crystal, symmetry, method, remark, result
Ag2HgGeTe4, I-4, HSE06 + SOC, -, intrinsic electrical conductivity in the a direction divided by the relaxation time at 300 K 0.0016 ×10¹⁸ per Ω m s; intrinsic electrical conductivity in the a direction divided by the relaxation time at 600 K 0.099 ×10¹⁸ per Ω m s; intrinsic electrical conductivity in the a direction divided by the relaxation time at 900 K 0.46 ×10¹⁸ per Ω m s; intrinsic electrical conductivity in the c direction divided by the relaxation time at 300 K 0.0017 ×10¹⁸ per Ω m s; intrinsic electrical conductivity in the c direction divided by the relaxation time at 600 K 0.10 ×10¹⁸ per Ω m s; intrinsic electrical conductivity in the c direction divided by the relaxation time at 900 K 0.45 ×10¹⁸ per Ω m s
Ba2ZnBiSb, Cmc21, HSE06 + SOC, -, "intrinsic electrical conductivity in the a direction divided by the relaxation time at 300 K 0.0056 ×10¹⁸ per Ω m s; intrinsic electrical conductivity in the a direction divided by the relaxation time at 600 K 0.17 ×10¹⁸ per Ω m s; intrinsic electrical conductivity in the a direction divided by the relaxation time at 900 K 0.79 ×10¹⁸ per Ω m s; conductivity-to-relaxation-time ratio (undoped, b direction, 600 K) 0.16 ×10¹⁸ per Ω m s; conductivity-to-relaxation-time ratio (undoped, b direction, 900 K) 0.56 ×10¹⁸ per Ω m s"
YBiO4, C2/c, r²SCAN + SOC, "The undoped crystal's own electrons and holes change the coefficient by 10 μV/K or more up to 10¹⁸ per cm³ at 900 K, and the second set's often at heavier doping and lower temperature too. Those values hang on the gap, and on giving electrons and holes the same relaxation time. r2SCAN usually makes a gap too narrow. HSE06 gives these bands a gap of 2.27 eV", intrinsic σ/τ at 900 K 0.0043 ×10¹⁸ per Ω m s
beta-As2Te3, R-3m, r²SCAN + SOC, "The undoped crystal's own electrons and holes change the coefficient by 10 μV/K or more up to 10¹⁸ per cm³ at 300 K, up to 10¹⁹ at 600 K and up to 10²⁰ at 900 K, and the second set's often at heavier doping and lower temperature too. Those values, of which some even have their sign reversed, hang on the gap, and on giving electrons and holes the same relaxation time. r2SCAN usually makes a gap too narrow. HSE06 gives these bands a gap of 0.38 eV", intrinsic electrical conductivity in the a direction divided by the relaxation time at 300 K 0.071 ×10¹⁸ per Ω m s; intrinsic electrical conductivity in the a direction divided by the relaxation time at 600 K 1.7 ×10¹⁸ per Ω m s; intrinsic electrical conductivity in the a direction divided by the relaxation time at 900 K 6.4 ×10¹⁸ per Ω m s; intrinsic electrical conductivity in the c direction divided by the relaxation time at 300 K 0.036 ×10¹⁸ per Ω m s; intrinsic electrical conductivity in the c direction divided by the relaxation time at 600 K 0.83 ×10¹⁸ per Ω m s; intrinsic electrical conductivity in the c direction divided by the relaxation time at 900 K 3.2 ×10¹⁸ per Ω m s
RbInTe2, I4/mcm, r²SCAN + SOC, -, intrinsic electrical conductivity in the a direction divided by the relaxation time at 600 K 2.8e-05 ×10¹⁸ per Ω m s; intrinsic electrical conductivity in the a direction divided by the relaxation time at 900 K 0.0028 ×10¹⁸ per Ω m s; intrinsic electrical conductivity in the c direction divided by the relaxation time at 600 K 3.4e-05 ×10¹⁸ per Ω m s; intrinsic electrical conductivity in the c direction divided by the relaxation time at 900 K 0.0040 ×10¹⁸ per Ω m s
rocksalt yttrium nitride, Fm-3m, HSE06 + SOC, -, intrinsic σ/τ at 600 K 0.00027 ×10¹⁸ per Ω m s; intrinsic σ/τ at 900 K 0.017 ×10¹⁸ per Ω m s
MgTiNi2Sb2, I-42d, r²SCAN + SOC, "The undoped crystal's own electrons and holes change the coefficient by 10 μV/K or more up to 10¹⁹ per cm³ at 600 K and up to 10²⁰ at 900 K, and the second set's often at heavier doping and lower temperature too. Those values hang on the gap, and on giving electrons and holes the same relaxation time. HSE06 gives these bands a gap of 0.54 eV", intrinsic σ/τ at 300 K 0.00050 ×10¹⁸ per Ω m s; intrinsic σ/τ at 600 K 0.11 ×10¹⁸ per Ω m s; intrinsic σ/τ at 900 K 0.96 ×10¹⁸ per Ω m s
Ba2HfSe4, I4/mmm, r²SCAN + SOC, "The undoped crystal's own electrons and holes change the coefficient by 10 μV/K or more up to 10¹⁸ per cm³ at 600 K and up to 10¹⁹ at 900 K, and the second set's often at heavier doping and lower temperature too. Those values, of which some even have their sign reversed, hang on the gap, and on giving electrons and holes the same relaxation time. r2SCAN usually makes a gap too narrow. HSE06 gives these bands a gap of 1.12 eV", intrinsic electrical conductivity in the a direction divided by the relaxation time at 600 K 0.0090 ×10¹⁸ per Ω m s; intrinsic electrical conductivity in the a direction divided by the relaxation time at 900 K 0.21 ×10¹⁸ per Ω m s; intrinsic electrical conductivity in the c direction divided by the relaxation time at 600 K 0.0019 ×10¹⁸ per Ω m s; intrinsic electrical conductivity in the c direction divided by the relaxation time at 900 K 0.032 ×10¹⁸ per Ω m s
SbAsSe3, P21/m, r²SCAN + SOC, "The undoped crystal's own electrons and holes change the coefficient by 10 μV/K or more up to 10¹⁹ per cm³ at 600 K and up to 10²⁰ at 900 K, and the second set's often at heavier doping and lower temperature too. Those values, of which some even have their sign reversed, hang on the gap, and on giving electrons and holes the same relaxation time. r2SCAN usually makes a gap too narrow. HSE06 gives these bands a gap of 0.54 eV", intrinsic σ/τ at 300 K 0.0049 ×10¹⁸ per Ω m s; intrinsic σ/τ at 600 K 0.33 ×10¹⁸ per Ω m s; intrinsic σ/τ at 900 K 1.7 ×10¹⁸ per Ω m s
AgNbS3, Cmcm, HSE06 + SOC, -, intrinsic electrical conductivity in the c direction divided by the relaxation time at 300 K 0.0093 ×10¹⁸ per Ω m s; intrinsic electrical conductivity in the c direction divided by the relaxation time at 600 K 0.38 ×10¹⁸ per Ω m s; intrinsic electrical conductivity in the c direction divided by the relaxation time at 900 K 1.6 ×10¹⁸ per Ω m s
HgZnTe2, Pmn21, HSE06 + SOC, -, intrinsic σ/τ at 600 K 0.0029 ×10¹⁸ per Ω m s; intrinsic σ/τ at 900 K 0.051 ×10¹⁸ per Ω m s
KAg2SbS4, I-42m, HSE06 + SOC, -, intrinsic σ/τ at 600 K 1e-05 ×10¹⁸ per Ω m s; intrinsic σ/τ at 900 K 0.0012 ×10¹⁸ per Ω m s
PtSeS, P3m1, HSE06 + SOC, -, intrinsic electrical conductivity in the a direction divided by the relaxation time at 300 K 2.9e-05 ×10¹⁸ per Ω m s; intrinsic electrical conductivity in the a direction divided by the relaxation time at 600 K 0.028 ×10¹⁸ per Ω m s; intrinsic electrical conductivity in the a direction divided by the relaxation time at 900 K 0.40 ×10¹⁸ per Ω m s; intrinsic electrical conductivity in the c direction divided by the relaxation time at 300 K 4.8e-05 ×10¹⁸ per Ω m s; intrinsic electrical conductivity in the c direction divided by the relaxation time at 600 K 0.040 ×10¹⁸ per Ω m s; intrinsic electrical conductivity in the c direction divided by the relaxation time at 900 K 0.51 ×10¹⁸ per Ω m s
Ag2In2GeSe6, Cc, r²SCAN + SOC, "The undoped crystal's own electrons and holes change the coefficient by 10 μV/K or more up to 10¹⁹ per cm³ at 900 K, and the second set's often at heavier doping and lower temperature too. Those values, of which some even have their sign reversed, hang on the gap, and on giving electrons and holes the same relaxation time. r2SCAN usually makes a gap too narrow. HSE06 gives these bands a gap of 1.34 eV", intrinsic σ/τ at 600 K 0.0019 ×10¹⁸ per Ω m s; intrinsic σ/τ at 900 K 0.050 ×10¹⁸ per Ω m s
titanium aluminum carbide 312, P63/mmc, HSE06 + SOC, -, intrinsic electrical conductivity in the a direction divided by the relaxation time at 300 K 360 ×10¹⁸ per Ω m s; intrinsic electrical conductivity in the a direction divided by the relaxation time at 600 K 370 ×10¹⁸ per Ω m s; intrinsic electrical conductivity in the a direction divided by the relaxation time at 900 K 380 ×10¹⁸ per Ω m s
BaSn2, P-3m1, r²SCAN + SOC, "The undoped crystal's own electrons and holes change the coefficient by 10 μV/K or more up to 10¹⁹ per cm³ at 300 K, up to 10²⁰ at 600 K and up to 10²⁰ at 900 K, and the second set's often at heavier doping and lower temperature too. Those values, of which some even have their sign reversed, hang on the overlap, and on giving electrons and holes the same relaxation time. r2SCAN can close a real gap. HSE06 gives these bands no gap", intrinsic σ/τ at 300 K 5.8 ×10¹⁸ per Ω m s; intrinsic σ/τ at 600 K 13 ×10¹⁸ per Ω m s; intrinsic σ/τ at 900 K 21 ×10¹⁸ per Ω m s
Zn2Sn2SbAs3, C2, r²SCAN + SOC, "The undoped crystal's own electrons and holes change the coefficient by 10 μV/K or more up to 10¹⁸ per cm³ at 300 K, up to 10¹⁹ at 600 K and up to 10¹⁹ at 900 K, and the second set's often at heavier doping and lower temperature too. Those values, of which some even have their sign reversed, hang on the gap, and on giving electrons and holes the same relaxation time. r2SCAN usually makes a gap too narrow. HSE06 gives these bands a gap of 0.46 eV", intrinsic σ/τ at 300 K 0.098 ×10¹⁸ per Ω m s; intrinsic σ/τ at 600 K 0.54 ×10¹⁸ per Ω m s; intrinsic σ/τ at 900 K 1.3 ×10¹⁸ per Ω m s
K2PtC2, P-3m1, HSE06 + SOC, -, intrinsic σ/τ at 900 K 0.0092 ×10¹⁸ per Ω m s
K2PdSe2, Immm, HSE06 + SOC, -, "intrinsic electrical conductivity in the a direction divided by the relaxation time at 900 K 0.0013 ×10¹⁸ per Ω m s; conductivity-to-relaxation-time ratio (undoped, b direction, 900 K) 0.0016 ×10¹⁸ per Ω m s; intrinsic electrical conductivity in the c direction divided by the relaxation time at 900 K 1.7e-05 ×10¹⁸ per Ω m s"
PdGeS3, C2/m, r²SCAN + SOC, "The undoped crystal's own electrons and holes change the coefficient by 10 μV/K or more up to 10¹⁸ per cm³ at 900 K, and the second set's often at heavier doping and lower temperature too. Those values hang on the gap, and on giving electrons and holes the same relaxation time. r2SCAN usually makes a gap too narrow", intrinsic σ/τ at 900 K 0.0027 ×10¹⁸ per Ω m s
AgCdInS3, Cm, r²SCAN + SOC, "The undoped crystal's own electrons and holes change the coefficient by 10 μV/K or more up to 10¹⁸ per cm³ at 600 K and up to 10¹⁹ at 900 K, and the second set's often at heavier doping and lower temperature too. Those values, of which some even have their sign reversed, hang on the gap, and on giving electrons and holes the same relaxation time. r2SCAN usually makes a gap too narrow. HSE06 gives these bands a gap of 1.25 eV", intrinsic σ/τ at 600 K 0.018 ×10¹⁸ per Ω m s; intrinsic σ/τ at 900 K 0.21 ×10¹⁸ per Ω m s
wolframite-type InVO4, P2/c, r²SCAN + SOC, -, intrinsic σ/τ at 900 K 4.9e-05 ×10¹⁸ per Ω m s
HgCd2Te3, Cc, r²SCAN + SOC, "The undoped crystal's own electrons and holes change the coefficient by 10 μV/K or more up to 10¹⁸ per cm³ at 600 K and up to 10¹⁹ at 900 K, and the second set's often at heavier doping and lower temperature too. Those values, of which some even have their sign reversed, hang on the gap, and on giving electrons and holes the same relaxation time. r2SCAN usually makes a gap too narrow. HSE06 gives these bands a gap of 0.72 eV", undoped electrical conductivity over relaxation time along the third principal axis at 300 K 0.00068 ×10¹⁸ per Ω m s; undoped electrical conductivity over relaxation time along the third principal axis at 600 K 0.071 ×10¹⁸ per Ω m s; undoped electrical conductivity over relaxation time along the third principal axis at 900 K 0.40 ×10¹⁸ per Ω m s
RbAuI3, C2/m, HSE06 + SOC, -, "intrinsic conductivity normalised by the scattering time τ along the axis of highest σ at 600 K 0.010 ×10¹⁸ per Ω m s; intrinsic conductivity normalised by the scattering time τ along the axis of highest σ at 900 K 0.22 ×10¹⁸ per Ω m s; σ2/τ (undoped, 600 K) 0.0077 ×10¹⁸ per Ω m s; σ2/τ (undoped, 900 K) 0.15 ×10¹⁸ per Ω m s; undoped electrical conductivity over relaxation time along the third principal axis at 600 K 0.00021 ×10¹⁸ per Ω m s; undoped electrical conductivity over relaxation time along the third principal axis at 900 K 0.0053 ×10¹⁸ per Ω m s"